When Li3VS4 [I-42m] is calculated with r²SCAN+rVV10, the calculated EP at the smallest direct gap is 0.17 eV.

When SiAs2O5 [P-421m] is calculated with r²SCAN+rVV10, the density is 3.30 g/cm3, the ΔE vs. competing phases is 97 meV atom⁻¹ and the atomization energy per atom is 5.01 eV per atom.

When K2(NH3)H2 [Cm] is calculated with optB86b-vdW, the cell volume per atom is 15.3 Å^3/atom.

When WMoC [No. 14] is calculated with r²SCAN+rVV10 (remark: doubtful: it includes the strain energy of another functional's geometry), the formation energy per atom is -0.10 eV per atom.

We ran HSE06 on TiNbSbO6 [No. 9] and found that its calculated bandgap energy is 3.47 eV.

We ran r2SCAN on niobium monohydride [No. 67] and found that its intrinsic coherence length ξ0 from r²SCAN is 5825 nm, its λL (clean limit, r2SCAN) is 44 nm, its twice the first moment of the Eliashberg function α²F(ω) in r2SCAN is 1315 meV² and its logarithmic average phonon frequency ω_log is 27.1 meV.

We ran HSE06 on Cs3PdH3 [No. 123] and found that its calculated bandgap energy is 1.89 eV.

We ran r2SCAN on NiV4S8 [No. 2] and found that its max. atomic moment is 1.29 μ_B, its net magnetization is 0.21 T and its absolute spin polarisation at the Fermi level is 96 %.

We ran PBE on wurtzite manganese(II) oxide [No. 186] and found that its density is 4.62 g/cm3, its ΔE vs. competing phases is 38 meV atom⁻¹ and its atomization energy per atom is 4.88 eV per atom. In experiments on MnO (Fm-3m), the density is 5.46 g/cm³ (298 K) and the cohesive energy is 915.1 kJ/mol (298.15 K, atomisation enthalpy at 298 K).

We ran r2SCAN on MnNi4H4 [No. 87] and found that its calculated bandgap energy is 0.00 eV.

We ran r2SCAN on Cu3GaHfSe4 [No. 215] and found that its cell volume per atom is 24.4 Å^3/atom.

When RbCrI3 [No. 2] is calculated with r²SCAN+rVV10, the net magnetic moment μ is 0.00 μ_B/atom.

We ran r²SCAN+rVV10 on YScSb [No. 129] and found that its density is 5.56 g/cm3, its ΔE vs. competing phases is -52 meV atom⁻¹, its atomization energy per atom is 4.81 eV per atom and its D(EF) is 0.63 per eV per atom.

When ScAlAs2 [No. 115] is calculated with PBE, the hole effective mass mh* harmonically averaged over directions is 0.892 mₑ.

When NbSCl [No. 164] is calculated with r²SCAN+D4, the net magnetic moment μ is 0.00 μ_B/atom.

When ScZrZn2 [No. 225] is calculated with r2SCAN, the density is 6.03 g/cm3, the ΔE vs. competing phases is 28 meV atom⁻¹, the atomization energy per atom is 3.50 eV per atom and the D(EF) is 0.76 per eV per atom.

When CaAl2Si2-type BaCd2As2 [P-3m1] is calculated with PBEsol (remark: without LO-TO splitting), the top zone-centre optical mode is 166 cm^-1.

We ran r²SCAN+U on Pb2MnF6 [C2/m] and found that its max. atomic moment is 4.16 μ_B, its net magnetization is 0.00 T and its min(E_non-FM) − EFM is -25 meV per magnetic atom.

We ran SCAN on Li2ZnSnS4 [No. 82] and found that its calculated maximum gap around the Fermi energy is 2.649 eV and its calculated electronic gap between occupied and empty levels is 2.649 eV. Experimentally, Li2ZnSnS4 (phase not stated) has a band gap of 2.87 eV.

When Ga2TeSe2 [No. 109] is calculated with HSEsol, the calculated Eg (direct) is 2.62 eV, the density is 5.01 g/cm3 and the ΔE vs. competing phases is -14 meV atom⁻¹.

We ran r2SCAN on SrMg2Rh3 [No. 191] and found that its calculated bandgap energy is 0.00 eV.

We ran r2SCAN on CaSc2O4 [Fd-3m] (remark: without LO-TO splitting) and found that its top zone-centre optical mode is 637 cm^-1.

When YRhBi [No. 216] is calculated with PBE, the formation energy per atom is -0.75 eV per atom.

When Nb3Mo3Ir2 [No. 155] is calculated with r2SCAN, the density is 12.21 g/cm3, the ΔE vs. competing phases is 32 meV atom⁻¹, the atomization energy per atom is 6.62 eV per atom and the D(EF) is 1.06 per eV per atom.

When Bi2As [No. 164] is calculated with vdW-DF3-opt2, the density is 8.97 g/cm3 and the D(EF) is 0.13 per eV per atom.

When Ca3Tb7Ga2Si4 [No. 5] is calculated with r2SCAN (remark: 4f moments left out), the net magnetic moment μ is 0.06 μ_B/atom.

When NaTl-type LiGa is calculated with PBE (remark: doubtful), the density of states within about 0.2 eV of the Fermi energy is 0.156 states/eV per atom.

When tantalum pentafluoride [No. 139] is calculated with r²SCAN+rVV10, the density is 5.16 g/cm3 and the atomization energy per atom is 5.51 eV per atom. As measured, TaF5 (monoclinic, C2/m) has a density of 5 g/cm³ (298 K).

We ran r2SCAN on NaInF4 [No. 143] and found that its density is 5.32 g/cm3 and its atomization energy per atom is 4.03 eV per atom.

When titanium aluminide [No. 187] (superlattice, 1/1 stacking) is calculated with PBEsol, the bulk resistivity × MFP, basal plane is 6.692 10⁻¹⁶ Ω m², the ρ0λ along c is 12.04 10⁻¹⁶ Ω m² and the spin polarization ratio near the Fermi energy is -2.71 %.

When GaGe2P [No. 160] is calculated with HSE06, the formation energy per atom is -0.21 eV per atom.

We ran r²SCAN+rVV10 on LaPtAl4Ge2 [R-3m] and found that its formation energy per atom is -0.76 eV per atom.